the yttrium silver bismuth sulfide Y₄AgBiS₈ in R3m (T = 600 K) was studied in r2SCAN+rVV10, where its frequency below which heat is carried (50%) equals 28 cm-1 and its frequency below which heat is carried (90%) equals 119 cm-1.

the magnesium indium telluride MgIn₂Te₄ in I4̄ (T = 300 K) was studied in r2SCAN+rVV10, where its frequency below which heat is carried (50%) equals 27 cm-1 and its frequency below which heat is carried (90%) equals 53 cm-1.

Within DFT (r2SCAN), the lanthanum nickel gallium sulfide La₃NiGaS₇ in P6₃ (T = 600 K) is found to have a frequency below which heat is carried (50%) of 34 cm-1 and a frequency below which heat is carried (90%) of 81 cm-1.

Within DFT (r2SCAN), monazite-type SrSeO₄ (T = 300 K) is found to have a frequency below which heat is carried (50%) of 50 cm-1 and a frequency below which heat is carried (90%) of 196 cm-1.